| crystal | space group | functional | result |
|---|---|---|---|
| Ag8 Al6 F32 In1 Mo1 | P-1, #2 | r2SCAN | volume of the unit cell (Z = 1) 595.2 Å³; volume per atom 12.40 Å³ |
| C1 Na1 | P-6m2, #187 | PBEsol | volume of the unit cell (Z = 1) 25.48 Å³ |
| Lu2Cr2CSi2 | Fmmm | PET-OMat-S (machine-learned potential) | volume of the unit cell (28 atoms) 433.7 Å³ |
| Bi1 Cl6 Na1 Rb2 | P2<sub>1</sub>/c, #14 | r²SCAN+rVV10 | volume of the unit cell (Z = 2) 594.0 Å³ |